Crystal	Theory	Shortest distance across the interface [Å]
CuRhO2(10-14) (R-3m) on top of BaS3(100) (P-42_1m)	r²SCAN+rVV10	2.07